First-principles data

Task: estimate the dielectric-dependent PBE0 result for amorphous Mg0.6Al0.4O1.2 on top of GaN (remark: a learned potential made the glass).
Answer: computed insulator gap 6.398 eV

Q: What does r2SCAN+rVV10 give for As4GaSr4 (P4_2/nmc, #137)?
A: The states at the Fermi level per eV per atom of its element (Sr 4d) is 0.17, the states at the Fermi level per eV per atom of its element (Ga 4s) is 0.001, the states at the Fermi level per eV per atom of its element (Ga 4p) is 0.006, the states at the Fermi level per eV per atom of its element (As 4s) is 0.005 and the states at the Fermi level per eV per atom of its element (As 4p) is 0.98.

Q: What does r²SCAN give for Sr2PtAlO6 (P-1)?
A: The vibrational free energy (50 K) is 61 meV/atom, the vibrational free energy (100 K) is 59 meV/atom, the vibrational free energy (200 K) is 49 meV/atom, the vibrational free energy (298 K) is 31 meV/atom, the vibrational free energy (600 K) is -62 meV/atom and the vibrational free energy (1000 K) is -241 meV/atom.

Q: What does r2SCAN+rVV10 give for CdGeAs2(110) deposited on MgGeAs2(110)?
A: The work of separation is 1.51 J/m², the shortest distance across is 2.43 Å and the interface dipole is 0.10 eV.

Task: estimate the r²SCAN result for Ru (Im-3m, #229).
Answer: density 12.00 g/cm³, mean distance to the nearest neighbour 2.629 Å, lattice constant a 3.036 Å and shortest distance from Ru to another atom 2.629 Å
Experimentally, Ru (hcp, P63/mmc) has a density of 12.4 g/cm³ (298 K).

Q: What does r²SCAN give for Zr3GaN (Cmcm)?
A: The elongation of the equilibrium shape is 1.05, the flatness of the equilibrium shape is 1.02, the share of the equilibrium shape on its main form of face is 35 %, the mean surface energy of the equilibrium shape is 1.96 J/m², the formation energy of a 5 nm particle is -0.920 eV per atom and the sphericity of the equilibrium shape is 0.94.

Q: What does r2SCAN+rVV10 shifted to the HSE06 gap give for AgBr5Pu (C2/c, #15)?
A: The refractive index at long wavelengths is 2.22, the electronic permittivity is 4.94, the refractive index at 589 nm is 2.23, the birefringence at long wavelengths is 0.166, the birefringence at 589 nm is 0.170 and the onset of direct absorption at 1 per μm is 1.30 eV.

Task: estimate the r2SCAN+U result for CsF6FeNi (Imma, #74).
Answer: net magnetic moment 0.33 μB/atom

Q: What does HISS give for I5Na2Rb3 (Immm, #71)?
A: The mean electron effective mass is 0.31 m_e.

Task: estimate the r2SCAN shifted to the HSE06 gap result for MgCd7O8 (P3m1).
Answer: computed onset above band gap 0.01 eV, onset of direct absorption at 10 per μm 2.12 eV, direct absorption at 589 nm 9.9 per μm and efficiency of an ideal solar cell 0.5 μm thick by direct absorption 32.1 %

Task: estimate the r2SCAN+rVV10 with HSE06 band edges result for F on Te's site in Ag2Ga2Te3Se (C2) (site 2a at 0 0.71 0).
Answer: zero phonon line (electron capture at charge 0) 0.85 eV, relaxation energy (electron capture at charge 0) 0.93 eV, mean phonon energy (electron capture at charge 0) 18 meV, lower bound on the Huang Rhys factor (electron capture at charge 0) 51.8 and classical barrier to nonradiative capture (electron capture at charge 0) 0.00 eV

Q: What does r²SCAN give for PS3Sc8Te3 (R-3m, #166)?
A: The mean interband ε2 from 800 to 2500 nm is 23.